compound & case & method & remark & result \\
\hline
interfacial indium impurity on silicon lattice sites, ZrSi2(010) on Si(001) & 0.42×10¹⁴ atoms/cm² & r2SCAN meta-GGA & the contact is strongly strained; an idealized interface; this method failed its lab check & segregation energy from bulk Si -0.92 eV; E(solute at interface) − E(solute in bulk ZrSi2) 0.34 eV \\
substitutional C on the Si site at the CaF2/Si(111) interface & 1.95×10¹⁴ atoms/cm² & r2SCAN meta-GGA & an idealized interface; this method failed its lab check & segregation energy from bulk Si -0.02 eV; ΔV_dopant (electron energy, CaF2 − Si) 0.02 eV \\
substitutional Sb at the SiO2/Si(110) interface, Si site, graded interface model & 0.8×10¹⁴ atoms/cm² & r2SCAN meta-GGA & another sort of site lies lower; a nearly equal site gives another shift; an idealized interface; this method failed its lab check & segregation energy from bulk Si -0.11 eV \\